First-principles data

When Fe1 Ge1 La2 O6 in P-1 is calculated with r2SCAN+U, the field gradient Vzz (Ge) is 1.51 ×10²¹ V/m², the field gradient's asymmetry (Ge) is 0.37, the quadrupole coupling size (Ge) is 7.14 MHz and the highest NQR line (Ge) is 1.18 MHz. We ran DFT-r2SCAN on As2 Ra1 Zn2 in I4/mmm and found that its field gradient Vzz (As) is -0.85 ×10²¹ V/m², its field gradient's asymmetry (As) is 0.00, its quadrupole coupling size (As) is 6.41 MHz and its highest NQR line (As) is 3.21 MHz.